When SnGa2ZnN4 in Pmn21 is calculated with r2SCAN meta-GGA, the unit-cell volume (Z = 2) is 197.9 Å³ and the volume per atom is 12.37 Å³.

We ran HSE06 hybrid DFT on In2GaP2Sb in Cm and found that its unit-cell volume is 318.1 Å³, its number of formula units Z is 2 and its volume per atom is 26.51 Å³.